First-principles data

monoclinic Li<sub>2</sub>NaS<sub>6</sub>Sc<sub>3</sub> (C2/m) by r2SCAN meta-GGA => mean Bader basin volume (Na) 8.3 Å³, mean Bader basin volume (Li) 3.9 Å³, mean Bader basin volume (Sc) 10.0 Å³, mean Bader basin volume (S) 29.8 Å³
cubic CrFeSb (F-43m) by r2SCAN meta-GGA => mean Bader basin volume (Cr) 13.7 Å³, mean Bader basin volume (Fe) 14.5 Å³, mean Bader basin volume (Sb) 26.7 Å³
monoclinic AcK<sub>2</sub>Se<sub>4</sub>U (P2/m) by r²SCAN+rVV10 => mean Bader basin volume (K) 21.9 Å³, mean Bader basin volume (Ac) 25.8 Å³, mean Bader basin volume (U) 23.5 Å³, mean Bader basin volume (Se) 41.1 Å³
cubic AlY<sub>2</sub>Zn (Fm-3m) by r2SCAN meta-GGA => mean Bader basin volume (Y) 17.7 Å³, mean Bader basin volume (Zn) 25.8 Å³, mean Bader basin volume (Al) 31.4 Å³
orthorhombic Ga<sub>5</sub>InPd<sub>2</sub> (Immm) by r2SCAN meta-GGA => mean Bader basin volume (Pd) 19.3 Å³, mean Bader basin volume (In) 20.6 Å³, mean Bader basin volume (Ga) 16.1 Å³
PbAmI4 (C2/m) by r²SCAN+rVV10 => mean Bader basin volume (Pb) 26.8 Å³, mean Bader basin volume (Am) 25.2 Å³, mean Bader basin volume (I) 50.4 Å³
ScFe3Co8Ga4 (R-3m) by r2SCAN meta-GGA => mean Bader basin volume (Sc) 9.2 Å³, mean Bader basin volume (Fe) 10.7 Å³, mean Bader basin volume (Co) 12.4 Å³, mean Bader basin volume (Ga) 12.1 Å³
monoclinic Ba<sub>6</sub>In<sub>2</sub>Ir (P2<sub>1</sub>/c) by r2SCAN meta-GGA => mean Bader basin volume (Ba) 39.4 Å³, mean Bader basin volume (Ir) 39.5 Å³, mean Bader basin volume (In) 69.4 Å³
Hf3TiSb2 (Immm) by r2SCAN meta-GGA => mean Bader basin volume (Hf) 17.8 Å³, mean Bader basin volume (Ti) 13.1 Å³, mean Bader basin volume (Sb) 29.9 Å³
CoVSe3 (Ama2) by r²SCAN+rVV10 => mean Bader basin volume (Co) 12.6 Å³, mean Bader basin volume (V) 9.9 Å³, mean Bader basin volume (Se) 27.9 Å³
SrGa (Cmcm) by r2SCAN meta-GGA => mean Bader basin volume (Sr) 23.8 Å³, mean Bader basin volume (Ga) 39.0 Å³
Tb7PtI12 (#148) by r²SCAN+rVV10 => mean Bader basin volume (Tb) 18.7 Å³, mean Bader basin volume (Pt) 38.3 Å³, mean Bader basin volume (I) 46.5 Å³
orthorhombic CoMnPt<sub>3</sub> (Cmcm) by r2SCAN meta-GGA => mean Bader basin volume (Mn) 9.6 Å³, mean Bader basin volume (Co) 10.4 Å³, mean Bader basin volume (Pt) 17.2 Å³
monoclinic Bi<sub>2</sub>Pd<sub>3</sub>Sr<sub>2</sub> (C2/m) by r²SCAN+rVV10 => mean Bader basin volume (Sr) 19.4 Å³, mean Bader basin volume (Pd) 23.8 Å³, mean Bader basin volume (Bi) 30.5 Å³
monoclinic Na<sub>4</sub>Ni<sub>3</sub>O<sub>10</sub>Sb<sub>2</sub> (C2/m) by r²SCAN+U => mean Bader basin volume (Na) 7.9 Å³, mean Bader basin volume (Ni) 9.1 Å³, mean Bader basin volume (Sb) 9.2 Å³, mean Bader basin volume (O) 14.0 Å³
orthorhombic MnPdPtSc (Pmmm) by r2SCAN meta-GGA => mean Bader basin volume (Sc) 9.8 Å³, mean Bader basin volume (Mn) 11.9 Å³, mean Bader basin volume (Pd) 19.7 Å³, mean Bader basin volume (Pt) 23.0 Å³
CsRb2TlCl6 (R-3) by r²SCAN+rVV10 => mean Bader basin volume (Cs) 37.7 Å³, mean Bader basin volume (Rb) 29.1 Å³, mean Bader basin volume (Tl) 17.5 Å³, mean Bader basin volume (Cl) 35.4 Å³
rhombohedral BBr<sub>12</sub>Sc<sub>7</sub> (R-3) by r²SCAN+rVV10 => mean Bader basin volume (Sc) 11.5 Å³, mean Bader basin volume (B) 22.5 Å³, mean Bader basin volume (Br) 33.2 Å³
rhombohedral Ca<sub>8</sub>Pd<sub>6</sub>Sr (R-3) by r2SCAN meta-GGA => mean Bader basin volume (Sr) 20.7 Å³, mean Bader basin volume (Ca) 16.4 Å³, mean Bader basin volume (Pd) 41.0 Å³
rhombohedral CdHf<sub>3</sub>O<sub>8</sub>Rb<sub>2</sub> (R3m) by r2SCAN meta-GGA => mean Bader basin volume (Rb) 27.4 Å³, mean Bader basin volume (Cd) 15.4 Å³, mean Bader basin volume (Hf) 10.3 Å³, mean Bader basin volume (O) 16.4 Å³
monoclinic CoPt<sub>6</sub>Rh<sub>2</sub> (C2/m) by r2SCAN meta-GGA => mean Bader basin volume (Co) 10.1 Å³, mean Bader basin volume (Rh) 13.9 Å³, mean Bader basin volume (Pt) 15.7 Å³
orthorhombic InLa<sub>2</sub> (Pnma) by r2SCAN meta-GGA => mean Bader basin volume (La) 29.1 Å³, mean Bader basin volume (In) 41.6 Å³
monoclinic I<sub>4</sub>KSc (C2/c) by r²SCAN+rVV10 => mean Bader basin volume (K) 22.6 Å³, mean Bader basin volume (Sc) 11.4 Å³, mean Bader basin volume (I) 51.0 Å³
Mg2Pd8Sb (C2/m) by r2SCAN meta-GGA => mean Bader basin volume (Mg) 5.5 Å³, mean Bader basin volume (Pd) 18.1 Å³, mean Bader basin volume (Sb) 16.9 Å³
tetragonal AlGa<sub>5</sub>Y (P4/mmm) by r2SCAN meta-GGA => mean Bader basin volume (Y) 15.5 Å³, mean Bader basin volume (Ga) 22.2 Å³, mean Bader basin volume (Al) 9.1 Å³
trigonal Ba<sub>3</sub>O<sub>9</sub>PaZr<sub>2</sub> (P-3m1) by r2SCAN meta-GGA => mean Bader basin volume (Ba) 23.7 Å³, mean Bader basin volume (Pa) 16.4 Å³, mean Bader basin volume (Zr) 9.9 Å³, mean Bader basin volume (O) 14.5 Å³
monoclinic Al<sub>3</sub>C<sub>3</sub>Ti<sub>4</sub>V<sub>2</sub> (C2/c) by r2SCAN meta-GGA => mean Bader basin volume (Ti) 9.8 Å³, mean Bader basin volume (V) 10.5 Å³, mean Bader basin volume (Al) 20.2 Å³, mean Bader basin volume (C) 12.0 Å³
orthorhombic Ge<sub>4</sub>La<sub>3</sub>Pd<sub>2</sub>Ru<sub>2</sub> (Immm) by r2SCAN meta-GGA => mean Bader basin volume (La) 22.0 Å³, mean Bader basin volume (Ru) 18.8 Å³, mean Bader basin volume (Pd) 24.2 Å³, mean Bader basin volume (Ge) 19.9 Å³
monoclinic AsBa<sub>6</sub>I<sub>3</sub>Sb<sub>2</sub> (C2/m) by r²SCAN+rVV10 => mean Bader basin volume (Ba) 31.2 Å³, mean Bader basin volume (Sb) 59.0 Å³, mean Bader basin volume (As) 49.5 Å³, mean Bader basin volume (I) 57.4 Å³
rhombohedral cesium hexafluorouranate(V) (R-3) by r²SCAN+U => mean Bader basin volume (Cs) 35.5 Å³, mean Bader basin volume (U) 15.4 Å³, mean Bader basin volume (F) 17.2 Å³
orthorhombic Au<sub>2</sub>CaEuIn<sub>4</sub> (Amm2) by r2SCAN meta-GGA => mean Bader basin volume (Ca) 15.0 Å³, mean Bader basin volume (Eu) 21.0 Å³, mean Bader basin volume (Au) 28.2 Å³, mean Bader basin volume (In) 25.1 Å³
CsCl-type RhSc by r2SCAN meta-GGA => mean Bader basin volume (Sc) 10.1 Å³, mean Bader basin volume (Rh) 23.0 Å³